MnSi2Te4 (R-3m) | r2SCAN+rVV10 | exfoliation energy: 20.8 meV/Å²